Simulation summary

crystal, symmetry, functional, atomic volume [A^3/atom]
SnMnTeO6, No. 163, r²SCAN+U, 12.2